Computed values

In3ScY5 in P-62m
functional: r2SCAN
remark: metallic, and in good metals electrons carry most of the heat
Pugh's ductility index (B/G): 1.82
longitudinal elastic wave velocity (vl): 4.25 km/s
sound velocity vT (shear mode): 2.39 km/s
mean acoustic wave velocity: 2.66 km/s
Debye temperature θD: 262 K
minimum lattice thermal conductivity: 0.55 W/m-K